Calculated properties

| Formula | Space group | Functional | B_AFQMC [GPa] | Volume from auxiliary-field quantum Monte Carlo [Å³/atom] | AFQMC volume correction [%] |
|---|---|---|---|---|---|
| Sr3AsP2 | P-62m | AFQMC on the volume (with the RPA's size correction) | 42.1 | 29.10 | 0.3 |